{"compound": "strontium platinum oxide Sr3Pt2O6", "space_group": "C2/c", "system": "p-type carriers", "method": "r2SCAN with spin–orbit coupling", "remark": "The holes are so heavy that they may hop rather than move in bands, which the calculation assumes", "highest power factor over relaxation time (300 K) [×10¹⁰ W/(m K² s)]": 6.2, "highest power factor over relaxation time (600 K) [×10¹⁰ W/(m K² s)]": 6.7, "highest power factor over relaxation time (900 K) [×10¹⁰ W/(m K² s)]": 7.3}
{"compound": "bismuth copper selenide BiCu3Se4", "space_group": "I-42m", "system": "(1 0 2)-oriented surface, terminated by Se over BiCu3Se2", "method": "r2SCAN meta-GGA", "outer atoms move out from slab middle (Se) [Å]": -0.21}
{"compound": "In7P3As3Sb", "space_group": "R3m", "method": "r2SCAN meta-GGA", "remark": "without LO-TO splitting", "highest zone-center phonon frequency [cm⁻¹]": 323}
{"compound": "In2SbTe", "space_group": "P4/mmm", "method": "WC", "lowest optical phonon at the zone centre (negative if imaginary) [cm⁻¹]": 25.26}
{"compound": "yttrium magnesium indium telluride YMgInTe3", "space_group": "Cmcm", "system": "(0 1 0)-oriented surface, terminated by In over 2 Te, from the bulk band edges", "method": "r2SCAN+rVV10", "surface ionization energy [eV]": 4.6}
{"compound": "C10H11CdNO8", "space_group": "P-1", "method": "HSE06 hybrid DFT", "calculated band gap [eV]": 3.8}
{"compound": "Mo3Ge0.25Ga0.75", "space_group": "Pm-3n", "system": "random solid solution", "method": "r2SCAN meta-GGA", "mean nearest neighbour distances (Mo–Ge) [Å]": 2.76, "mean nearest neighbour distances (Mo–Ga) [Å]": 2.76}
{"compound": "bismuth fluoride BiF4", "space_group": "I41/amd", "method": "r2SCAN meta-GGA", "mean Bader charge (Bi) [e]": 2.61, "mean Bader charge (F) [e]": -0.65}
{"compound": "thallium lanthanum bromide TlLaBr", "space_group": "P-3m1", "method": "r2SCAN+rVV10", "distance to the next valence band [eV]": 0.20}
{"compound": "Ti4GeN3", "space_group": "P63/mmc", "method": "r2SCAN, from the optical spectrum", "plasma energy of the free electrons [eV]": 4.33}
{"compound": "YWN3", "space_group": "Cmcm", "method": "r2SCAN shifted to the HSE06 gap", "refractive index at 589 nm (along a)": 2.98, "refractive index at 589 nm (along b)": 2.70, "refractive index at 589 nm (along c)": 2.99}
{"compound": "thallium titanium chloride Tl3TiCl7", "space_group": "Cm", "method": "r2SCAN+rVV10", "nearest neighbours (Ti–Cl) [Å]": 2.33, "nearest neighbours (Tl–Cl) [Å]": 2.76}
{"compound": "Zr4Se2TeS5", "space_group": "Cm", "method": "GW (G0W0@r2SCAN)", "calculated smallest direct gap [eV]": 1.117}
{"compound": "cadmium zinc oxide CdZnO2", "space_group": "P3m1", "method": "r2SCAN meta-GGA", "nearest neighbours (Zn–O) [Å]": 1.88, "nearest neighbours (Cd–O) [Å]": 2.17}
{"compound": "sodium iridium selenide NaIrSe2", "space_group": "R-3m", "method": "r2SCAN meta-GGA", "mean electron effective mass [electron masses]": 0.31}
{"compound": "lead tin mercury telluride PbSn2HgTe4", "space_group": "Imma", "system": "ordered Imma structure with 46% unlike-atom pairs", "method": "PET-OMat-S (machine-learned potential)", "energy relative to the P2/m order [meV/atom]": -0.001}
{"compound": "Sn2GeSTe2", "space_group": "Cm", "method": "DFT (PBEsol)", "lattice constant a [Å]": 7.310, "lattice constant b [Å]": 4.221, "lattice constant c [Å]": 10.47, "density [g/cm³]": 6.142, "mean distance to the nearest neighbour [Å]": 2.880, "mean distance from Ge to its 6 nearest neighbours [Å]": 2.889}
{"compound": "lanthanum aluminum oxide", "space_group": "Cmcm", "system": "Cl_O, 8f site, fractional coordinates 0, 0.31, 0.09", "method": "r2SCAN with HSE06 band edges", "remark": "further charges may be stable", "unpaired electrons (charge +1)": 0.00, "unpaired electrons (charge 0)": 1}
{"compound": "Ba2TbInS5", "space_group": "Cmc21", "method": "r2SCAN+rVV10", "distance to the next valence band [eV]": 0.00}
{"compound": "strontium silver oxide Sr5Ag2O8", "space_group": "I4/mmm", "system": "at T = 600 K", "method": "r2SCAN meta-GGA", "lattice thermal conductivity within one 100 nm grain (a) [W/(m K)]": 2.0, "lattice thermal conductivity within one 100 nm grain (b) [W/(m K)]": 2.0, "lattice thermal conductivity within one 100 nm grain (c) [W/(m K)]": 2.2}
{"compound": "K2Ca(SO4)2·H2O", "space_group": "P21/m", "method": "r2SCAN meta-GGA", "highest phonon frequency [cm-1]": 3503, "highest longitudinal phonon frequency at gamma [cm-1]": 3500, "mean phonon frequency [cm-1]": 597, "Debye temperature of the mean phonon frequency [K]": 1145, "widest phonon gap [cm-1]": 1793, "zero point energy [meV/atom]": 111.0}
{"compound": "Au2Al intermetallic", "space_group": "P-62m", "method": "DFT (PBEsol)", "remark": "doubtful", "resistivity at 300 K [μΩ cm]": 20, "expt.": "Au2Al (phase not stated): resistivity 13.1 μΩ cm"}
{"compound": "yttrium gallium nitride Y4Ga2N", "space_group": "I4/mmm", "method": "r2SCAN meta-GGA", "width of hyperbolic range [eV]": 0.00, "mean interband ε2 from 800 to 2500 nm": 23}
{"compound": "magnesium scandium sulfide MgSc2S3", "space_group": "P-3m1", "method": "r2SCAN meta-GGA", "density [g/cm³]": 3.28, "energy above competing phases [meV/atom]": 23, "cohesive energy [eV/atom]": 5.06, "states at Fermi level [per eV per atom]": 0.35}
{"compound": "La2ON", "space_group": "P-3m1", "method": "r2SCAN meta-GGA", "daylight through a 10 nm film [%]": 67, "width of hyperbolic range [eV]": 0.65, "mean interband ε2 from 800 to 2500 nm": 1.1}
{"compound": "La2Cu4Zn3In intermetallic", "space_group": "P-4m2", "method": "r2SCAN meta-GGA", "resistivity times mean free path along worst axis [×10⁻¹⁶ Ω m²]": 24.1}
{"compound": "Sc5Sb4Bi", "space_group": "Immm", "system": "neutral Sc interstitial, 30-atom cell, from the pure elements", "method": "r2SCAN meta-GGA", "formation energy [eV]": 2.7}
{"compound": "orthorhombic magnesium silicon nitride", "system": "Al_Si, growth conditions giving the lowest defect formation energy", "method": "r2SCAN with HSE06 band edges", "remark": "further charges may be stable", "formation energy with Fermi level in mid gap [eV]": 0.13}
{"compound": "Sr2Ag7Al3 intermetallic", "space_group": "P2/m", "method": "r2SCAN meta-GGA", "plasma frequency [eV]": 5.42, "rms Fermi velocity [×10⁵ m/s]": 7.53, "resistivity times mean free path [×10⁻¹⁶ Ω m²]": 13.7, "lowest plasma frequency [eV]": 4.29, "highest plasma frequency [eV]": 6.09, "resistivity times mean free path along best axis [×10⁻¹⁶ Ω m²]": 11.5}
{"compound": "strontium hafnium oxide", "space_group": "R-3c", "method": "r2SCAN shifted to the HSE06 gap", "onset of direct absorption at 1 per μm [eV]": 5.96, "calculated onset above band gap [eV]": 0.19, "onset of direct absorption at 10 per μm [eV]": 6.33, "direct absorption at 589 nm [per μm]": 0.00, "efficiency of an ideal solar cell 0.5 μm thick by direct absorption [%]": 0.0}
{"compound": "C10H18O4Sn2(1 0 0) slab", "space_group": "P-1", "system": "terminated by H (out of H3C2O2) over H2C (out of H3C), H, C, Sn, 2 H, H (out of H3C), H4O, C, H3C, H2C2O2 (out of H3C2O2) and C, from the bulk band edges", "method": "r2SCAN+rVV10", "surface electron affinity [eV]": 1.8}
{"compound": "dysprosium silver selenide DyAgSe2", "space_group": "P212121", "method": "r2SCAN meta-GGA", "electronic permittivity": 7.74, "ionic permittivity": 9.17, "refractive index": 2.78, "birefringence": 0.121, "reflectance below the gap": 0.222, "electronic polarisability [Å³ per formula unit]": 16.4}